First-principles data

Crystal  Space group  System  Method  Remark  Result
Ca₃SnTe₄  P4/mmm  holes  r2SCAN + SOC  The undoped crystal's own electrons and holes change the coefficient by 10 μV/K or more up to 10¹⁸ per cm³ at 900 K, and the second set's often at heavier doping and lower temperature too. Those values hang on the gap, and on giving electrons and holes the same relaxation time. r2SCAN usually makes a gap too narrow. HSE06 gives these bands a gap of 0.86 eV  maximum power factor divided by relaxation time at 900 K with a Seebeck coefficient magnitude of at least 100 μV/K 23 ×10¹⁰ W/(m K² s)
BaClN₃  P2₁/m  holes  r2SCAN + SOC  The holes are so heavy that they may hop rather than move in bands, which the calculation assumes  (S²σ/τ)_max at T = 300 K 13 ×10¹⁰ W/(m K² s); (S²σ/τ)_max at T = 600 K 16 ×10¹⁰ W/(m K² s); (S²σ/τ)_max at T = 900 K 14 ×10¹⁰ W/(m K² s)